| Crystal | Symmetry | Theory | Result |
|---|---|---|---|
| ZrSrN2 | R-3m | HSE | unit-cell volume (hexagonal axes, Z = 3) 173.0 Å³ |
| Sr2O3H3F | P2_1 | r2SCAN+rVV10 | volume of the conventional unit cell (Z = 2) 208.1 Å³ |
| Ba2UCu2S5 | C2/m | GGA-PBEsol | conventional cell volume (Z = 2) 442.7 Å³ |
| COF2 | P-42_1m | r2SCAN+rVV10 | unit cell volume 109.2 Å³; number of atoms in the cell 8 |
| AgBaN | C2/c | PET-OMat-S (machine-learned potential) | cell volume V 848.8 Å³; number of formula units Z 12 |
| α-ZrNCl | Pmmn | LDA | cell volume V 111.4 Å³; number of atoms in the cell 6 |
| wurtzite InSb | - | GGA-PBEsol | unit cell volume 138.7 Å³; number of atoms in the cell 4 |
| Y2LaF3At6 | Cm | rVV10 | unit cell volume (Z = 2) 747.7 Å³ |